First-principles data

FeSn2TaO8 (Immm)
functional: r²SCAN-L
remark: not the ground state
net moment: 5.00 μB/formula unit

Li4Rh2ZnPb (I-42d)
functional: PBE
net moment: 0.00 μB/formula unit

NiSc4N3 (P4/nmm)
functional: r2SCAN
remark: the magnetic order is undecided
net moment: 0.41 μB/formula unit

LaGaSe₂ (Pmc2₁)
functional: HSE06+D3
net moment: 0.00 μB/formula unit

Pr₂S₂Te (I4/mmm)
functional: r²SCAN+SOC
remark: another spin order may be lower
net moment: 3.98 μB/formula unit

ramsdellite TiO2 (Pnma)
functional: r2SCAN
net moment: 0.00 μB/formula unit

AlB₈ (Pm)
functional: r2SCAN
remark: the magnetic order is undecided
net moment: 0.14 μB/formula unit

Sc4Ni3Be3Si2 (Amm2)
functional: PBE
net moment: 0.00 μB/formula unit

Cr6CoGa3 (P4/mmm)
functional: BEEF-vdW
net moment: 5.37 μB/formula unit

ZnInMoF₆ (P312)
functional: r²SCAN+U
net moment: 3.00 μB/formula unit

Sc₂Hf₃Ge₄ (Pnma)
functional: r2SCAN
remark: the magnetic order is undecided
net moment: 0.92 μB/formula unit

CaCu5-type YCo₅
functional: r2SCAN
net moment: 7.96 μB/formula unit